When tetragonal Sc₅GeTe₄ [I4/m] is calculated with DFT (PBEsol), the conventional cell volume is 473.3 Å³ and the number of atoms in the cell is 20.
We ran HSE06 hybrid DFT on cubic CsAgGeF₆ [F4̄3m] and found that its conventional cell volume (Z = 4) is 667.4 Å³ and its volume per atom is 18.54 Å³.
We ran DFT (PBEsol) on SrPdTe [I41md] and found that its conventional cell volume (12 atoms) is 316.2 Å³.
We ran DFT-LDA on KFeF3 [Pm-3m] (remark: not the ground state) and found that its conventional cell volume (Z = 1) is 64.42 Å³.
We ran r2SCAN meta-GGA on Sc4CTeS [Imma] and found that its conventional cell volume is 626.8 Å³, its number of atoms in the cell is 28 and its volume per atom is 22.38 Å³.
We ran r2SCAN meta-GGA on cubic MoCr₂ intermetallic [Fd3̄m] and found that its conventional cell volume (Z = 8) is 310.1 Å³ and its volume per atom is 12.92 Å³.
We ran DFT (PBE) on Ag3Cu3In2 [Pmm2] and found that its conventional cell volume is 134.7 Å³, its number of atoms in the cell is 8 and its volume per atom is 16.83 Å³.
When orthorhombic CuGe₂P₃ [Cmc2₁] is calculated with HSE06+D3, the conventional cell volume (24 atoms) is 444.5 Å³ and the volume per atom is 18.52 Å³.
We ran DFT (PBE) on InNbO3 [R32] and found that its conventional cell volume (hexagonal axes) is 453.7 Å³, its number of formula units Z is 6 and its volume per atom is 15.12 Å³.
We ran HSE06 hybrid DFT on BaAgAuSe2 [Cmme] and found that its conventional cell volume (20 atoms) is 517.2 Å³.
When orthorhombic Hf₁₁Mo intermetallic [Immm] is calculated with PET-MAD-S 1.6 (machine-learned potential), the conventional cell volume (24 atoms) is 519.6 Å³ and the volume per atom is 21.65 Å³.
When monoclinic Y₁₂Bi₃PO₂₈ [C2/m] is calculated with r2SCANh, the conventional cell volume (Z = 2) is 1160 Å³.
We ran r2SCAN meta-GGA on trigonal aluminum niobium oxide AlNbO₃ [P321] and found that its conventional cell volume is 312.6 Å³ and its number of formula units Z is 6.
When Nb8Cu [I4/mmm] is calculated with r2SCAN meta-GGA, the conventional cell volume (Z = 2) is 313.1 Å³.
When monoclinic manganese gallium fluoride MnGaF₅ [C2/c] is calculated with r2SCAN+U, the conventional cell volume (Z = 4) is 357.3 Å³.
We ran HSE06 hybrid DFT on trigonal K₂PbMnV₂O₈ [P3̄m1] and found that its conventional cell volume (Z = 1) is 203.5 Å³.
When MgCuSn [F-43m] is calculated with PET-OMat-S (machine-learned potential), the conventional cell volume is 242.2 Å³ and the number of atoms in the cell is 12.
We ran r2SCAN+rVV10 on hexagonal Zr₃Mo₃Ge₂Si [P6̄2m] and found that its conventional cell volume (Z = 1) is 153.5 Å³.
We ran MACE-MPA-0 (machine-learned potential) on tetragonal scandium copper titanium oxide ScCuTi₂O₆ [I4̄2m] and found that its conventional cell volume (20 atoms) is 216.3 Å³ and its volume per atom is 10.82 Å³.
We ran PBEsol+D3 on Cd3ZnTe2Se2 [Cmm2] and found that its conventional cell volume is 454.6 Å³ and its number of atoms in the cell is 16.
We ran r2SCAN+rVV10 on tetragonal magnesium copper boride MgCu₂B₂ [I4/mmm] and found that its conventional cell volume (Z = 2) is 104.7 Å³ and its volume per atom is 10.47 Å³.
When trigonal lead germanide PbGe₂ [P3̄m1] is calculated with DFT (PBE), the conventional cell volume is 180.3 Å³, the number of formula units Z is 2 and the volume per atom is 30.04 Å³.
We ran DFT (PBEsol) on CaCu5-type LaCo₅ and found that its conventional cell volume (6 atoms) is 83.42 Å³ and its volume per atom is 13.90 Å³.
When trigonal Mo₂NbCN₂ [P3m1] is calculated with PET-OMat-S (machine-learned potential), the conventional cell volume is 63.63 Å³ and the number of formula units Z is 1.
When orthorhombic magnesium tin sulfide MgSnS₃ [Cmc2₁] is calculated with rev-vdW-DF2, the conventional cell volume (Z = 4) is 466.2 Å³.
We ran DFT (PBEsol) on tetragonal strontium titanium lead oxide Sr₃TiPbO₇ [I4mm] and found that its conventional cell volume is 340.7 Å³ and its number of atoms in the cell is 24.
We ran PET-OMAD-S (machine-learned potential) on hexagonal LaPtZn intermetallic [P6̄m2] (remark: doubtful: it relaxed to a cell whose proportions differ from the given one's by over 8%) and found that its conventional cell volume is 64.04 Å³, its number of formula units Z is 1 and its volume per atom is 21.35 Å³.
We ran DFT (PBEsol) on tetragonal Ba₄Ru₄As₃P [I4mm] and found that its conventional cell volume is 655.9 Å³, its number of formula units Z is 2 and its volume per atom is 27.33 Å³.
When triclinic SnHfSiGeO₇ [P1] is calculated with optPBE-vdW, the conventional cell volume is 149.1 Å³, the number of formula units Z is 1 and the volume per atom is 13.55 Å³.
When Ba3Cr2NpO9 [P-3m1] is calculated with r2SCAN+U, the conventional cell volume is 204.0 Å³, the number of formula units Z is 1 and the volume per atom is 13.60 Å³.
We ran DFT (PBEsol) on tetragonal TaMo₄ intermetallic [I4/mmm] (remark: doubtful: it relaxed to a cell whose proportions differ from the given one's by over 8%) and found that its conventional cell volume (Z = 2) is 157.5 Å³.
When tetragonal Mg₅Ag₃ intermetallic [P4/mmm] is calculated with r2SCAN meta-GGA, the conventional cell volume is 151.8 Å³ and the number of formula units Z is 1.